Computed values

Formula; Space group; Functional; Magnetic moment [μB per formula unit]
Ga₃AlO₆; P2/m; r2SCAN; 0.00
RbNiF₃; P6₃/mmc; PBEsol+U; 2.0